Computed values

BaCuSi₂O₆ (space group Pc) was studied in HSE06, where its unit-cell volume equals 1118 Å³, its number of formula units Z equals 8 and its volume per atom equals 13.97 Å³.
Within PET-OMat-S (machine-learned potential), Zn₂LaBiO₆ (space group R3̄) is found to have a unit-cell volume (hexagonal axes) of 442.9 Å³ and a number of formula units Z of 3.
Within r2SCAN, Na₄C₄P₃N (space group Pmm2) is found to have a unit cell volume of 241.3 Å³ and a number of formula units Z of 1.
Within SevenNet-l3i5 (machine-learned potential), ZnScInSSe₃ (space group P1) is found to have a unit cell volume of 196.7 Å³, a number of atoms in the cell of 7 and a volume per atom of 28.10 Å³.